{"compound": "LaBiAl₂O₆", "space_group": "#146", "system": "+2% equibiaxial strain in (0001)", "method": "HSE06+BSE", "real part of the complex refractive index at 589 nm with excitonic effects": 2.385}
{"compound": "ZnCu2Cl4", "space_group": "I-42m", "system": "at 16 GPa", "method": "HSE06+BSE", "real part of the complex refractive index at 589 nm with excitonic effects": 2.109}